First-principles data

When NiCo₅ [#189] is calculated with r2SCAN meta-GGA, the average volume of cobalt atoms by Bader partitioning is 10.6 Å³ and the average volume of nickel atoms by Bader partitioning is 10.8 Å³.
When CeBaK₂S₄ [#74] is calculated with r²SCAN+rVV10, the calculated E_gap is 1.1 eV.
We ran r²SCAN+D3(BJ) on C3HClTe3 [P21/c] (at 4 GPa) and found that its mean atomic volume is 19 Å³ per atom.
We ran r²SCAN's bands fitted to HSE06's (with spin-orbit coupling) on rock-salt YN [Fm-3m] and found that its electronic band gap used (HSE06 hybrid functional, spin-orbit effects included) is 1.07 eV.
We ran r2SCAN meta-GGA on a disordered solid solution of Ti₀.₅Sc₀.₅B₂ [#191] and found that its enthalpy of mixing is 18.4 meV atom⁻¹, its Ω (regular solution model) is 0.221 eV per shared site, its ρ is 4.07 g/cm^3 and its relative volume deviation from Vegard's law is -0.2 %.
When titanium diboride (0001)/copper (100), fit 4 is calculated with r²SCAN+rVV10, the work of separation (WoS) is 4.45 J/m2, the shortest nearest-neighbour distance across the interface is 2.52 Å and the work function difference (TiB₂ minus Cu) is 0.328 eV.
When ordered ZnGa₀.₅Al₁.₅ [#194] is calculated with r2SCAN meta-GGA, the imaginary part of the interband dielectric function averaged over 800–2500 nm is 141.9, the mean absorption cross section per unit volume of a small sphere in water at wavelengths from 700 to 1350 nm is 0.7 μm² per μm³ and the mean absorption cross section per unit volume of a small sphere in water at wavelengths from 400 to 700 nm is 2.6 μm² per μm³.
We ran r2SCAN meta-GGA on Nb₃SCl₇ [#156] and found that its band gap Eg neglecting spin-orbit coupling (r2SCAN) is 1.03 eV.